Task: estimate the PBE result for HfNbGa4 (space group Pmmm).
Answer: unit cell volume (Z = 1) 104.3 Å³ and volume per atom 17.38 Å³

Task: estimate the SCAN+rVV10 result for Nb2MoRu (space group P4/mmm).
Answer: unit cell volume (Z = 1) 64.16 Å³ and volume per atom 16.04 Å³

Task: estimate the TM result for FePdMn2N (space group P4/mmm) (remark: doubtful).
Answer: unit cell volume (Z = 1) 59.66 Å³

Task: estimate the EAM (force field) result for elemental lead (space group Fm-3m).
Answer: unit cell volume (4 atoms) 121.2 Å³

Task: estimate the MACE-MPA-0 (machine-learned potential) result for TiRuO4 (space group Cmmm).
Answer: unit cell volume (12 atoms) 131.3 Å³ and volume per atom 10.94 Å³

Task: estimate the PET-OMat-S (machine-learned potential) result for AlBP2 (space group Pmc21).
Answer: unit cell volume (Z = 2) 128.2 Å³

Task: estimate the SevenNet-0 (machine-learned potential) result for In2AlF6 (space group C2/m).
Answer: unit cell volume (Z = 2) 280.2 Å³

Task: estimate the r2SCAN result for Hf2Zr3Ti (space group P-6m2).
Answer: unit cell volume 132.5 Å³, number of formula units Z 1 and volume per atom 22.09 Å³